First-principles data

compound & symmetry & functional & result \\
\hline
orthorhombic AgCu$_4$NiSn$_2$ & Pmm2, #25 & DFT-r2SCAN & volume of the unit cell (8 atoms) 116.9 Å³; volume per atom 14.61 Å³ \\
hexagonal Y$_4$AsPS$_3$ & P$\bar{6}$m2, #187 & PET-OMat-S (machine-learned potential) & volume of the unit cell (Z = 1) 227.0 Å³ \\
tetragonal Li$_2$CaSiTe$_4$ & I$\bar{4}$2m, #121 & DFT-r2SCAN & volume of the unit cell (16 atoms) 465.9 Å³ \\
orthorhombic Mg$_3$PSb & Cmme, #67 & PET-OMAD-S (machine-learned potential) & volume of the unit cell (Z = 4) 487.3 Å³; volume per atom 24.37 Å³ \\
Ga2AlIn2N5 & R3m & HISS & volume of the unit cell (hexagonal axes) 375.5 Å³; number of atoms in the cell 30 \\
triclinic Fe$_3$TiSb$_2$(PO$_4$)$_6$ & P1, #1 & r2SCAN+U & volume of the unit cell 475.2 Å³; number of atoms in the cell 36; volume per atom 13.20 Å³ \\
trigonal CoAu$_2$AgIn & P3m1, #156 & DFT-HSE06 & volume of the unit cell 96.68 Å³; number of atoms in the cell 5 \\
Ba3La3MgTe8 & R-3m & r2SCAN+rVV10 & volume of the unit cell (hexagonal axes, 45 atoms) 1773 Å³ \\
rhombohedral zinc tin nitride (ZnSnN$_2$) & R3m, #160 & DFT-PBE & volume of the unit cell (hexagonal axes, 12 atoms) 168.9 Å³ \\
CrB-type scandium monosilicide & Cmcm, #63 & DFT-r2SCAN & volume of the unit cell 144.6 Å³; number of formula units Z 4 \\
rhombohedral Sr$_3$Lu$_4$O$_9$ & R3, #146 & r2SCAN+rVV10 & volume of the unit cell (hexagonal axes, Z = 3) 728.2 Å³ \\
cubic Sc$_3$MgAl$_{12}$ & Im$\bar{3}$m, #229 & DFT-r2SCAN & volume of the unit cell 548.5 Å³; number of atoms in the cell 32 \\
zinc monoxide (ZnO) & - & DFT-PBE & volume of the unit cell 49.30 Å³; number of formula units Z 2 \\
orthorhombic Sn$_2$CSi$_5$ & Cmm2, #35 & DFT-r2SCAN & volume of the unit cell (Z = 2) 326.0 Å³; volume per atom 20.38 Å³ \\
Ta5WN6 & P-31m & DFT-PBE & volume of the unit cell (Z = 1) 129.5 Å³; volume per atom 10.79 Å³ \\
hexagonal Nb$_4$MoC$_2$N$_3$ & P$\bar{6}$m2, #187 & DFT-r2SCAN & volume of the unit cell (Z = 1) 108.8 Å³; volume per atom 10.88 Å³ \\